Within DFT (PBE), Mn5Pt3Sb4 in P-43m is found to have a maximum local moment m_max of 3.69 μ_B, a volume magnetization μ0M of 0.65 T and a modulus of the electron spin polarization P(EF) of 91 %.
YCo4 in I4/mmm was studied in r2SCAN meta-GGA, where its maximum local moment m_max equals 1.94 μ_B, its volume magnetization μ0M equals 1.04 T, its modulus of the electron spin polarization P(EF) equals 50 % and its energy by which FM order is favored over the best competing order equals 71 meV per magnetic atom.
Within r2SCAN meta-GGA, Sr3Os2Tc2O12 in Cm is found to have a maximum local moment m_max of 1.28 μ_B, a volume magnetization μ0M of 0.00 T, a modulus of the electron spin polarization P(EF) of 0.0 % and an energy by which FM order is favored over the best competing order of -262.2 meV per magnetic atom.
Within r2SCAN meta-GGA, Heusler Ni2MnGe in Fm-3m is found to have a maximum local moment m_max of 3.68 μ_B, a volume magnetization μ0M of 1.06 T, a modulus of the electron spin polarization P(EF) of 21 % and an energy by which FM order is favored over the best competing order of 82 meV per magnetic atom.
Within r2SCAN meta-GGA, MnSiO3 in Cc is found to have a maximum local moment m_max of 3.98 μ_B, a volume magnetization μ0M of 0.00 T and an energy by which FM order is favored over the best competing order of -48 meV per magnetic atom.
Within r2SCAN meta-GGA, TaCo2Ir in I4/mmm is found to have a maximum local moment m_max of 1.48 μ_B, a volume magnetization μ0M of 0.00 T, a modulus of the electron spin polarization P(EF) of 0.0 % and an energy by which FM order is favored over the best competing order of -35 meV per magnetic atom.
Cs3NiF6 in C2/m was studied in r2SCAN+U (remark: the magnetic order is undecided), where its maximum local moment m_max equals 0.91 μ_B, its volume magnetization μ0M equals 0.06 T and its energy by which FM order is favored over the best competing order equals 0.0 meV per magnetic atom.
VTcBr2Cl4 in C2 was studied in r2SCAN+U+rVV10, where its maximum local moment m_max equals 2.33 μ_B and its energy by which FM order is favored over the best competing order equals -57 meV per magnetic atom.
Within r2SCAN meta-GGA, Na6AgCl8 in I4/mmm is found to have a maximum local moment m_max of 0.40 μ_B, a volume magnetization μ0M of 0.00 T and an energy by which FM order is favored over the best competing order of -1.4 meV per magnetic atom.
Within r2SCAN+U, Li3Co2(PO4)(P2O7) in P1 is found to have a maximum local moment m_max of 2.60 μ_B, a volume magnetization μ0M of 0.00 T and an energy by which FM order is favored over the best competing order of -3 meV per magnetic atom.
Within r2SCAN meta-GGA, Y2NiMn5O12 in Immm is found to have a maximum local moment m_max of 3.23 μ_B, a volume magnetization μ0M of 0.00 T and a modulus of the electron spin polarization P(EF) of 0.0 %.
Within r2SCAN meta-GGA, Na2MnH2O in Cc is found to have a maximum local moment m_max of 3.43 μ_B, a volume magnetization μ0M of 0.00 T and an energy by which FM order is favored over the best competing order of -205.4 meV per magnetic atom.
Within r2SCAN+U, Li2Ni3RuO8 in Cm is found to have a maximum local moment m_max of 1.86 μ_B, a volume magnetization μ0M of 0.17 T and an energy by which FM order is favored over the best competing order of -63 meV per magnetic atom.
CoNi2B2 in C2/m was studied in r2SCAN meta-GGA, where its maximum local moment m_max equals 1.19 μ_B, its volume magnetization μ0M equals 0.00 T, its modulus of the electron spin polarization P(EF) equals 0.0 % and its energy by which FM order is favored over the best competing order equals -10 meV per magnetic atom.
NiF3 in I4_1/a was studied in r2SCAN+U, where its maximum local moment m_max equals 0.99 μ_B and its volume magnetization μ0M equals 0.19 T.
SrEuTi2O6 in Cmmm was studied in r2SCAN meta-GGA (remark: the magnetic order is undecided), where its maximum local moment m_max equals 6.61 μ_B, its volume magnetization μ0M equals 0.68 T, its modulus of the electron spin polarization P(EF) equals 70 % and its energy by which FM order is favored over the best competing order equals -1 meV per magnetic atom.
Ag2PrO4 in I4_1/a was studied in DFT (PBE) (remark: 4f moments left out), where its maximum local moment m_max equals 0.14 μ_B, its volume magnetization μ0M equals 0.08 T, its modulus of the electron spin polarization P(EF) equals 19 % and its energy by which FM order is favored over the best competing order equals 5 meV per magnetic atom.
Within r2SCAN meta-GGA, MnCoRhP in P4/nmm is found to have a maximum local moment m_max of 3.60 μ_B, a volume magnetization μ0M of 1.43 T, a modulus of the electron spin polarization P(EF) of 96 % and an energy by which FM order is favored over the best competing order of 77 meV per magnetic atom.
Ba3La2Gd2O9 in R3 was studied in r2SCAN meta-GGA, where its maximum local moment m_max equals 6.85 μ_B, its volume magnetization μ0M equals 0.00 T and its energy by which FM order is favored over the best competing order equals -1 meV per magnetic atom.
Mn3O2S in Cc was studied in DFT (PBE), where its maximum local moment m_max equals 3.64 μ_B, its volume magnetization μ0M equals 0.00 T and its energy by which FM order is favored over the best competing order equals -392.5 meV per magnetic atom.
Tl2CrBr4 in Cmce was studied in r2SCAN+U, where its maximum local moment m_max equals 3.60 μ_B, its volume magnetization μ0M equals 0.20 T and its energy by which FM order is favored over the best competing order equals 1 meV per magnetic atom.
Within r2SCAN+rVV10, Al3V(OH)12 in R-3 (remark: the magnetic order is undecided) is found to have a maximum local moment m_max of 1.55 μ_B, a volume magnetization μ0M of 0.12 T and an energy by which FM order is favored over the best competing order of 0.0 meV per magnetic atom.
Within r2SCAN meta-GGA, TiMnAs2 in P-3m1 is found to have a maximum local moment m_max of 3.78 μ_B, a volume magnetization μ0M of 0.70 T, a modulus of the electron spin polarization P(EF) of 1 % and an energy by which FM order is favored over the best competing order of 42 meV per magnetic atom.
Mn2Fe2CoAl2 in I4/mmm was studied in r2SCAN meta-GGA, where its maximum local moment m_max equals 3.68 μ_B, its volume magnetization μ0M equals 0.00 T, its modulus of the electron spin polarization P(EF) equals 0.0 % and its energy by which FM order is favored over the best competing order equals -96 meV per magnetic atom.